monoclinic C7H8N4S (space group No. 4) / HSE06+D3 / cell volume V 404.7 Å³ / number of atoms in the cell 40
tetragonal FeLa2O2Cl4 (space group No. 115) / r2SCAN+rVV10 / cell volume V (9 atoms) 186.1 Å³
orthorhombic ZnMg4O5 (space group No. 71) / PET-OMAD-S (machine-learned potential) / cell volume V 188.9 Å³ / number of formula units Z 2 / volume per atom 9.447 Å³
rhombohedral Sn2Ni3Au2 (space group No. 166) / GGA-PBEsol / cell volume V (hexagonal axes) 324.1 Å³ / number of atoms in the cell 21